First-principles data

Crystal  Symmetry  System  Functional  Remark  Computed E_gap [eV]  experimental value
monoclinic HgCd2Cl6  C2/m  -  HSE06 hybrid DFT  -  3.8  -
Mg3HgS4  Pmn21  -  r2SCAN meta-GGA  -  2.7  -
orthorhombic RhCu2Al4  Cmmm  -  HSE06 hybrid DFT  -  0.0  -
VAgAu6  P4/mmm  -  HSE06 hybrid DFT  -  0.0  -
orthorhombic Sr2IrPtSn4  Amm2  -  r2SCAN meta-GGA  -  0.0  -
TiZrZn2  P4/mmm  -  r2SCAN meta-GGA  -  0.0  -
marcasite FeS2  -  under 2 GPa  WC  -  0.8  -
Cu3TaNbO8  P1  -  HSE06 hybrid DFT  -  3.3  -
monoclinic Y6Bi2TeSe3  C2/m  -  r²SCAN+rVV10  -  0.0  -
Rh2PdInB  P4/mmm  -  r2SCAN meta-GGA  -  0.0  -
cubic HfTaC  F-43m  -  r2SCAN meta-GGA  -  0.0  -
Rb2NaNbTe4  I-42m  -  HSE06 hybrid DFT  -  1.6  -
BaZnGaSn2  I-4m2  -  DFT (PBEsol)  -  0.0  -
trigonal InGaAs2  P3m1  -  DFT-LDA  -  0.0  Ga0.5In0.5As (alloy, F-43m): band gap = 0.72 eV (polycrystal, 300 K, direct, n = 5e16 to 2.5e18 cm-3, photoconductivity)
orthorhombic La6Pd2In  Immm  -  r2SCAN meta-GGA  -  0.0  -
monoclinic Cs2SnSe3  C2/m  -  HSE06 hybrid DFT  -  2.8  -
orthorhombic LiUZrS4  Imma  -  HSE06 hybrid DFT  -  0.0  -
monoclinic ScInW2N6  Pm  (100) in-plane biaxial strain of -1%  r2SCAN meta-GGA  -  1.7  -
tetragonal KAuH3  I4/mmm  -  DD-r²SCANH with spin-orbit coupling  -  2.4  -
LaAuAs  Cm  -  r2SCAN meta-GGA  -  0.0  -
tetragonal BaLa2ZnTe5  I4/mcm  -  SG4  -  0.0  -
tetragonal Cs2GeI4  I4/mmm  -  evGW0@r²SCAN  -  1.7  -
Zn0.743Pb0.257Se  F-43m  random alloy  HSE06 hybrid DFT  The cell didn't keep the structure that is given, since its atoms moved up to 1.6 Å from their sites and it was strained by 9%, so its values are those of a distorted form  1.8  -
K2EuNb6F18  R-3  -  r2SCAN meta-GGA  -  0.1  -